DFT results

With HSE06, we obtain for LaYCu$_2$S$_2$Te$_2$ [No. 7] a unit cell volume of 362.8 Å³, a number of atoms in the cell of 16 and a volume per atom of 22.68 Å³.
With B1WC, we obtain for sodium tribromide [No. 2] a unit cell volume of 267.2 Å³, a number of atoms in the cell of 8 and a volume per atom of 33.40 Å³.